First-principles data

AlB2-type tantalum diboride
functional: vdW-DF-cx
cell volume V (Z = 1): 27.43 Å³